Calculated properties

When WReSeTe3 in P3m1 is calculated with rev-vdW-DF2, the unit-cell volume (Z = 1) is 146.2 Å³.
When CsBr₄Cl in I4₁/amd, #141 is calculated with r²SCAN+rVV10, the unit-cell volume is 888.2 Å³ and the number of formula units Z is 4.
We ran rVV10 on Sn₂ZrS₆ in C2/m, #12 and found that its unit-cell volume (18 atoms) is 425.5 Å³.
We ran PET-OMat-S (machine-learned potential) on PtCu in Pmmn and found that its unit-cell volume is 55.64 Å³ and its number of atoms in the cell is 4.
We ran r2SCAN on Mg2Mn3Ni8Sn3 in Pm-3m and found that its unit-cell volume (16 atoms) is 216.8 Å³.
We ran AM05 on CrSi in Pm-3m, #221 and found that its unit-cell volume is 22.86 Å³ and its number of atoms in the cell is 2.
When Ge₂Si₇C in R3m, #160 is calculated with HSEsol, the unit-cell volume (hexagonal axes) is 548.6 Å³ and the number of atoms in the cell is 30.
We ran r2SCAN on Al₆Ga₂Fe in P-62m, #189 and found that its unit-cell volume (9 atoms) is 138.9 Å³.